YScO3 [#185], O vacancy defect (Vac_O), site 6c at 0.36 0 0.44
functional: HSE06
remark: further charges may be stable
(+1/+2) defect level above the top of the valence band: 3.42 eV
(+1/+2) defect level below the bottom of the conduction band: 1.46 eV
(0/+1) defect level above the top of the valence band: 4.35 eV
donor ionization energy (0/+1): 0.53 eV

Ba2InGaO5 [Imma], Sn on In's site
functional: HSE06
(0/+1) defect level above the top of the valence band: 2.89 eV
donor ionization energy (0/+1): 0.01 eV

MgZnSe2 [Pna21], Ni on Mg's site
functional: r²SCAN+rVV10 with HSE06 band edges
remark: further charges may be stable
(0/+1) defect level above the top of the valence band: 0.46 eV
donor ionization energy (0/+1): 2.66 eV
acceptor ionization energy (-1/0): 2.24 eV
(-1/0) defect level below the bottom of the conduction band: 0.88 eV

BeGeN2 [#33], Ge-on-N antisite defect (Ge_N), site 4a at 0.09 0.63 0.39
functional: r²SCAN with HSE06 band edges
remark: further charges may be stable
(+2/+3) defect level above the top of the valence band: 0.78 eV
(+2/+3) defect level below the bottom of the conduction band: 4.25 eV
(+1/+2) defect level above the top of the valence band: 1.12 eV
(+1/+2) defect level below the bottom of the conduction band: 3.91 eV
(0/+1) defect level above the top of the valence band: 1.98 eV
donor ionization energy (0/+1): 3.05 eV

B-Ta2O5, As incorporated on the O sublattice (As_O), site 8f at 0.11 0.45 0.97
functional: HSE06
remark: further charges may be stable
(-1/+3) defect level above the top of the valence band: 3.71 eV
(-1/+3) defect level below the bottom of the conduction band: 1.00 eV

antifluorite K2PtCl6 [#225], Ba incorporated on the K sublattice (Ba_K)
functional: r²SCAN+rVV10 with HSE06 band edges
remark: further charges may be stable
(0/+1) defect level above the top of the valence band: 2.15 eV
donor ionization energy (0/+1): 0.91 eV

layered perovskite La2Ti2O7 [#4], H interstitial (H_i)
functional: HSE06
(0/+1) defect level above the top of the valence band: 4.04 eV
donor ionization energy (0/+1): 0.52 eV
acceptor ionization energy (-1/0): 4.11 eV
(-1/0) defect level below the bottom of the conduction band: 0.46 eV

MgCd3Te4 [Amm2], interstitial H
functional: HSE06
(-1/+1) defect level above the top of the valence band: 1.12 eV
(-1/+1) defect level below the bottom of the conduction band: 0.80 eV

BaAlF5 [#14], Si incorporated on the Al sublattice (Si_Al), site 4e at 0.42 0.61 0.65
functional: r²SCAN with HSE06 band edges
(-1/+1) defect level above the top of the valence band: 7.67 eV
(-1/+1) defect level below the bottom of the conduction band: 2.00 eV

4H-SiC [#186], Sc-As pair (Sc_Si–As_Si)
functional: HSE06
(0/+1) defect level above the top of the valence band: 0.20 eV
donor ionization energy (0/+1): 2.94 eV

BaGa2Se4 [Cccm], Se on Ga's site
functional: DD-RSH-CAM
(-2/-1) defect level above the top of the valence band: 2.69 eV
(-2/-1) defect level below the bottom of the conduction band: 0.75 eV
(-3/-2) defect level above the top of the valence band: 2.96 eV
(-3/-2) defect level below the bottom of the conduction band: 0.49 eV

ZrGe2O6 [#15], Cl incorporated on the O sublattice (Cl_O), site 8f at 0.13 0.49 0.95
functional: HSE06
(-1/+1) defect level above the top of the valence band: 4.13 eV
(-1/+1) defect level below the bottom of the conduction band: 1.92 eV